DFT results

Q: What does r2SCAN with HSE06 band edges give for Mg incorporated on the Sc sublattice in wolframite-type scandium orthotantalate (remark: further charges may be stable)?
A: The transition level above valence band (+3/0) is 0.56 eV, the transition level below conduction band (+3/0) is 5.24 eV, the transition level above valence band (0/-1) is 1.03 eV and the transition level below conduction band (0/-1) is 4.77 eV.

Q: What does DFT (r2SCAN) give for Sc6AlAs2Se3 (space group C2/m)?
A: The states at the Fermi level per eV per atom of its element (Sc 3d) is 0.47, the states at the Fermi level per eV per atom of its element (Al 3p) is 0.33, the states at the Fermi level per eV per atom of its element (As 4s) is 0.002, the states at the Fermi level per eV per atom of its element (As 4p) is 0.055 and the states at the Fermi level per eV per atom of its element (Se 4p) is 0.056.

Q: What does HSE06 with spin–orbit coupling give for hole transport in Cu2HgSiSe2S2 (space group C2)?
A: The highest power factor over relaxation time (with a coefficient of at least 100 microvolt per K, 300 K) is 9.5 ×10¹⁰ W/(m K² s).

Q: What does r2SCAN+rVV10 give for dithionitronium hexafluoroarsenate (space group C2/m)?
A: The bulk modulus is 20 GPa.

Q: What does r2SCAN+rVV10 give for Ag3HfTe4 (space group P-43m)?
A: The nearest neighbours (Ag–Te) is 2.76 Å and the nearest neighbours (Hf–Te) is 2.79 Å.

Task: estimate the r2SCAN+rVV10 shifted to the HSE06 gap result for TlF4 (space group C2/m).
Answer: onset of direct absorption at 1 per μm 4.85 eV, calculated onset above band gap 0.48 eV, onset of direct absorption at 10 per μm 5.47 eV, direct absorption at 589 nm 0.00 per μm and efficiency of an ideal solar cell 0.5 μm thick by direct absorption 0.0 %

Task: estimate the r2SCAN+rVV10 result for Cs2TmLuS4 (space group P-3m1).
Answer: hole mass (in the ab plane) 0.71 m_e and hole mass (along c) 24 m_e

Q: What does r2SCAN+rVV10 give for RhVS4 (space group Cm)?
A: The density is 4.43 g/cm³, the energy above competing phases is 46 meV/atom, the cohesive energy is 4.64 eV/atom and the states at Fermi level is 0.06 per eV per atom.

Q: What does hybrid DFT (HSE06) give for CdIn4P4Se (space group R3m)?
A: The calculated band gap is 1.25 eV.

Q: What does DFT (r2SCAN) give for RhPtBi2 (space group Pm)?
A: The states at the Fermi level per eV per atom of its element (Rh 4d) is 0.58, the states at the Fermi level per eV per atom of its element (Pt 5d) is 0.26, the states at the Fermi level per eV per atom of its element (Bi 6s) is 0.047 and the states at the Fermi level per eV per atom of its element (Bi 6p) is 0.37.

Task: estimate the r2SCAN+rVV10 result for C26H22Br2N2O2 (space group P-1).
Answer: energy above hull 205 meV/atom, cohesive energy 5.11 eV/atom and density 1.72 g/cm³

Q: What does r2SCAN+rVV10 give for SnN7H16Se3 (space group P-1)?
A: The mean Bader basin volume (Sn) is 20.6 Å³, the mean Bader basin volume (N) is 14.2 Å³, the mean Bader basin volume (H) is 3.4 Å³ and the mean Bader basin volume (Se) is 37.5 Å³.